BaTe3 (space group P-421m)
functional: diffusion Monte Carlo on cohesion (with LDA's fixed nodes, against r²SCAN+rVV10)
cohesive energy correction ΔE<sub>coh</sub> from diffusion quantum Monte Carlo: -0.10 eV/atom